First-principles data

At the DFT (r2SCAN) level, Nb3NiC (No. 63) shows a conventional cell volume (20 atoms) of 283.2 Å³ and a volume per atom of 14.16 Å³.
According to DFT-PBEsol, ordered Ba0.75Ca0.25Rh2In (No. 166) has a unit-cell volume (hexagonal axes, 48 atoms) of 1173 Å³.
According to Stillinger-Weber (force field), ordered Cd0.5Hg0.5Se (No. 8) has a unit cell volume of 446.6 Å³ and a number of atoms in the cell of 16.
According to DFT-PBE, Hf9Ru4Ni (No. 194) has a unit-cell volume (Z = 2) of 528.1 Å³ and a volume per atom of 18.86 Å³.
At the PBE+D3(BJ) level, In2Sb2SeTe5 (No. 160) shows a cell volume (hexagonal axes) of 898.8 Å³ and a number of formula units Z of 3.
At the hybrid DFT (HSE06) level, Cs2KZrOBr5 (I4mm) shows a volume of the conventional unit cell (Z = 2) of 725.2 Å³ and a volume per atom of 36.26 Å³.
According to DFT (r2SCAN), BiPtRhIrO6 (No. 5) has a conventional cell volume (20 atoms) of 281.8 Å³ and a volume per atom of 14.09 Å³.
At the rev-vdW-DF2 level, Ta2O5 (No. 59) shows a volume of the unit cell (Z = 2) of 192.4 Å³.
According to DFT (r2SCAN), NdW2O7 (I4/mmm) has a cell volume (20 atoms) of 247.2 Å³.
According to r2SCAN+U, PbNiOsO6 (No. 149) has a unit cell volume of 117.6 Å³ and a number of formula units Z of 1.
According to r2SCAN+rVV10, BaTa18Mo16As4 (No. 123) has a volume of the conventional unit cell (39 atoms) of 690.7 Å³.
At the PET-OMat-S (machine-learned potential) level, Ba5SnS6 (No. 12) shows a unit cell volume of 774.1 Å³ and a number of atoms in the cell of 24.